r2SCAN run on AlB2-type MgB2 [P6/mmm, no. 191] finished: lowest optical phonon at the zone centre (negative if imaginary) = 340.8 cm⁻¹
r2SCAN run on tetragonal V5Mo2 [I4/mmm, no. 139], at 10 GPa finished: lowest optical phonon at the zone centre (negative if imaginary) = 35.58 cm⁻¹
HSE06 run on cubic Nb3Co [Fm-3m, no. 225] finished: lowest optical phonon at the zone centre (negative if imaginary) = 185.2 cm⁻¹
PBEsol run on In2PAs [P3m1] finished: lowest optical phonon at the zone centre (negative if imaginary) = 28.91 cm⁻¹